Calculated properties

| formula | space group | system | method | remark | workfunction [eV] | measured |
|---|---|---|---|---|---|---|
| ZnAg₂Sr | R3m | (11-20) face, 4.5 Å film | HSE | - | 3.4 | - |
| TaTe₅ | Cmcm | freestanding sheet, 1 layer | rVV10 | doubtful | 4.3 | - |
| NaCl-type GaTe | - | (111) face, Te termination above Ga | r²SCAN | - | 3.9 | - |
| Hf2NiAl3 | R-3m | (02-21) surface, no spin | r²SCAN | - | 4.1 | - |
| BaHg | Pm-3m | (110) surface | r²SCAN | - | 2.5 | - |
| Sc₁₁Si₁₀ | I4/mmm | (110) face, a half layer of Si termination above 2 Si and ScSi₂ | r²SCAN | - | 4.5 | - |
| Hg8Bi | P-1 | (110) surface | r2SCAN+rVV10 | - | 4.3 | - |
| CoCeGe₃ | - | slab cut parallel to the (100) plane, about 11 Å thick | r²SCAN | - | 4.1 | - |
| tetragonal CrB | - | (110) face | r²SCAN | - | 5.2 | CrB (Cmcm): work function = 3.02 eV (extrapolated to 0 K from linear high-temperature dependence) |
| ordered Ti₂MnIn₀.₅Al₀.₅ | P-4m2 | (112) face | r²SCAN | - | 4.3 | - |
| ZnPtSc₂ | Fm-3m | (111) face, a half layer of Zn termination above Sc | r²SCAN | - | 3.4 | - |
| Ni₄Zr₂ScSi₄ | Immm | (001) face, Zr termination above 2 Ni | r²SCAN | - | 3.3 | - |
| SnSb₃ | R-3m | (10-14) face | r2SCAN+rVV10 | - | 4.7 | - |
| CoPtNi2 | P4mm | (110) surface, 5.5 Å film | HSE | - | 4.6 | - |
| SnTe₂ | P-3m1 | (01-12) face | r2SCAN+rVV10 | - | 5.3 | - |
| cubic Laves phase Co₂Ta | - | (111) face, Ta termination above Co | r²SCAN | - | 4.4 | - |